Computed values

## GaNiZr4N2 [P-6m2, No. 187]
PBEsol+DMFT results
electronic heat capacity coefficient: 18.840 mJ/(mol K²)